Calculated properties

B9MgN (R-3m, #166), bromine in an interstitial position
functional: the study of a defect (r2SCAN, against HSE06's band edges, with one trapped carrier's self-interaction removed)
defect formation energy (DFE) with E_F at the center of the band gap, under defect-favoring growth conditions: 9.07 eV
interstitial formation energy at mid-gap (elemental reference): 7.51 eV